Calculated properties

Q: What does r2SCAN+rVV10 give for C12H11Cl2N3Zn [P-1]?
A: The electron effective mass is 5.20 electron masses.